DFT results

Compound  Space group  Functional  Remark  Result
CuScAl4O8  R3m  TM  -  cell volume V (hexagonal axes, 42 atoms) 412.0 Å³
ScSbCr2O6  R3  r2SCAN  not the ground state  cell volume V (hexagonal axes) 333.4 Å³; number of formula units Z 3; volume per atom 11.11 Å³
Ho2Fe4Co13  R3m, rhombohedral  PBE  -  cell volume V (hexagonal axes, 57 atoms) 727.9 Å³; volume per atom 12.77 Å³
SrCaZn  P4/nmm, tetragonal  PBEsol  -  cell volume V 199.4 Å³; number of formula units Z 2; volume per atom 33.24 Å³